Calculated properties

| Crystal | Symmetry | Method | Result |
|---|---|---|---|
| Rh1 Ru1 Ti2 | Fm-3m | DFT (PBEsol) | ω_log 15.3 meV; London penetration depth λL in the clean limit 56 nm; ξ_clean 56 nm; spread of SC gap Δ(k) over the FS 55 %; twice the first moment of the Eliashberg function α²F(ω) 241 meV² |
| ordered KI0.25Cl0.75 | Pm-3m | DFT (PBE) | direction-averaged optical dielectric constant 2.401; long-wavelength refractive index n∞ averaged over polarisation directions 1.550; birefringence (ne − no) 0.000 |